Within r²SCAN, Hf on Ge's site next to a vacancy of Ge in alpha-quartz GeO2 (P3121) is found to have a transition level above valence band (0/-1) of 2.04 eV.

SrPdAuGe₂ (F222, #22) was studied in GGA-PBEsol, where its density of states within about 0.4 eV of the Fermi level equals 0.449 states/eV per atom and its highest zone-centre vibration of the computed cell equals 213.0 cm⁻¹.

Y₃Ni₂ (R3̄, #148) was studied in r²SCAN, where its states at the Fermi level per eV per atom of its element (Y 4d) equals 1.16 and its states at the Fermi level per eV per atom of its element (Ni 3d) equals 0.39.

Ge₂Si (I4/mmm, #139) (MoSi₂-type input structure) was studied in HSE (remark: doubtful: it includes the strain energy of another functional's geometry), where its energy relative to the I4/mmm structure equals 31.59 meV/atom.

Within r²SCAN, MnPt5 (C2/m) is found to have a magnetic moment of 0.00 μB/atom.

HfMnSi (Pnma, #62) was studied in r²SCAN, where its rms displacement along one axis at 298 K (Hf) equals 0.058 Å, its rms displacement along one axis at 298 K (Mn) equals 0.064 Å and its rms displacement along one axis at 298 K (Si) equals 0.065 Å.

K2AgLaCl6 (P21/c) was studied in r²SCAN+rVV10, where its energy above hull equals 60 meV/atom, its cohesive energy equals 3.88 eV/atom and its density equals 3.13 g/cm³.

The point defect Va(Y)[0] in yttrium nickelate (R3̄c, #167) (40-atom supercell) was studied in r²SCAN (remark: doubtful: the cell's symmetry or starting geometry may have kept it from a lower structure), where its mean outward shift of the defect site's first shell of neighbours equals 0.004 Å and its largest shift of a host atom equals 0.223 Å.

Within r²SCAN, Fe₃₀Co₂₈Ni₂₂Zr₂₀ metallic glass (at.%) (remark: a learned potential made the glass) is found to have a harmonic heat capacity (100 K) of 0.232 J/(g K), a harmonic heat capacity (150 K) of 0.301 J/(g K), a harmonic heat capacity (200 K) of 0.334 J/(g K), a harmonic heat capacity (250 K) of 0.352 J/(g K), a harmonic heat capacity (300 K) of 0.362 J/(g K) and a harmonic heat capacity (400 K) of 0.373 J/(g K).

Ti₃Al₄C₆ (R3̄m, #166) was studied in r²SCAN, where its unscreened plasma energy of free electrons equals 2.82 eV, its least unscreened plasma energy over polarisations equals 0.69 eV, its lowest plasmon equals 21.53 eV, its sunlight absorbed by an opaque piece equals 59 %, its daylight through a 10 nm film equals 51 % and its width of hyperbolic range equals 0.34 eV.

NbNiSi (Pnma) was studied in r²SCAN, where its interband ε2 (0.5 eV) equals 59, its interband ε2 (0.75 eV) equals 30, its interband ε2 (1 eV) equals 24, its interband ε2 (1.25 eV) equals 26, its interband ε2 (1.5 eV) equals 26 and its interband ε2 (2 eV) equals 22.

The (100) surface plane of ScGeO (P4/nmm, #129) (top layer ScGeO, then ScGeO) was studied in r²SCAN, where its work function equals 3.57 eV.

TaAl4 (I4/m) was studied in r²SCAN+SOC, where its density of states within about 0.2 eV of the Fermi level equals 0.510 states/eV per atom.

Within r²SCAN+rVV10, C₁₁H₁₀ClNO₃ (P2₁, #4) is found to have a volume of 9.7 Å³/atom.

Within r²SCAN, NdNi₉In₂ (P4/mbm, #127) is found to have a nearest neighbours (Ni–Ni) of 2.36 Å, a nearest neighbours (Ni–In) of 2.63 Å and a nearest neighbours (Nd–Ni) of 3.03 Å.

The point defect Seᵢ in Ba₂SiSe₄ (P2₁/m, #11) was studied in HSE, where its transition level above valence band (+2/+1) equals 0.26 eV, its transition level below conduction band (+2/+1) equals 2.99 eV, its transition level above valence band (+1/0) equals 0.41 eV, its transition level below conduction band (+1/0) equals 2.84 eV, its transition level above valence band (0/-2) equals 2.40 eV and its transition level below conduction band (0/-2) equals 0.85 eV.

Within r²SCAN+rVV10 with HSE06 band edges, the point defect Va(Se) in bulk Janus 3R-molybdenum sulfoselenide (defect formation energy minimized over growth conditions) is found to have a formation energy with Fermi level at valence band top (charge 0) of 1.56 eV, a formation energy with Fermi level at valence band top (charge -1) of 2.31 eV, a formation energy with Fermi level at valence band top (charge -2) of 3.52 eV and a formation energy with Fermi level at valence band top (charge -3) of 5.54 eV.

Within r²SCAN, SrAu₂Zn₂ (I4/mmm, #139) is found to have a plasma frequency of 5.92 eV, a rms Fermi velocity of 8.46 ×10⁵ m/s, a resistivity times mean free path of 12.9 ×10⁻¹⁶ Ω m², a lowest plasma frequency of 4.97 eV, a highest plasma frequency of 6.34 eV and a resistivity times mean free path along best axis of 10.9 ×10⁻¹⁶ Ω m².

Ga₃Al₂P₄Sb (R3m, #160) was studied in r²SCAN, where its volume equals 21.9 Å³/atom.

Within r²SCAN, Ca₂Co₃Ir₂B₄ (Fmmm, #69) is found to have a permittivity at 633 nm (ε1) of 0.16 and a permittivity at 633 nm (ε2) of 20.

YRuIn (P21/m) was studied in r²SCAN, where its resistivity times mean free path along worst axis equals 29.1 ×10⁻¹⁶ Ω m².

Within r²SCAN, Sb₃Ir on top of a-Al₂O₃ (remark: a learned potential made the glass) is found to have a work function of the parted electrode of 4.466 eV and a unrelaxed work of separation of 0.202 J/m².

MgInUCl₆ (P3̄1c, #163) was studied in r²SCAN+U, where its energy above hull equals 54 meV/atom and its density equals 3.47 g/cm³.

AgCuF₆ (P312, #149) was studied in PBEsol+SOC, where its magnetic moment equals 0.00 μB/atom.

A dilute Al solute in Zr3CuO (Cmcm) was studied in r²SCAN (remark: it replaces Cu; with a chemical potential of -0.34 eV for the replaced atom), where its heat of solution from its element equals -0.81 eV.

Within r²SCAN+rVV10, Zr₃Ti₃W₄Se₉S₁₁ (P3, #143) is found to have a volume of 21.8 Å³/atom.

Within r²SCAN, TiTaInC (P-3m1) is found to have a states at Fermi level with spin-orbit coupling of 0.33 per eV per atom.

Ba₃Zn₃(TeO₆)(PO₄)₂ (P321, #150) was studied in the study of doping limits (r²SCAN, against HSE06's band edges), where its n-type doping limit below the conduction-band bottom equals 1.35 eV.

Li2PbGeO4 (Pmn21) was studied in r²SCAN, where its electrons per atom (filled shells, Ge 4p) equals 1.0, its band centre from the valence band top (filled shells, Ge 4p) equals -4.16 eV, its electrons per atom (filled shells, O 2p) equals 5.1 and its band centre from the valence band top (filled shells, O 2p) equals -2.58 eV.

Within r²SCAN+rVV10, tricopper silicide (Pmmn, #59) is found to have a density of 7.88 g/cm³, a cohesive energy of 4.38 eV/atom and a states at Fermi level of 0.249 per eV per atom.

Cu₁₃Mg₆Co₃RhSb₃O₂₆ (C2, #5) was studied in r²SCAN+U, where its volume equals 11.3 Å³/atom.

LaYGa3 (Cmcm) was studied in r²SCAN, where its interband ε2 (3 eV) equals 13 and its interband ε2 (5 eV) equals 10.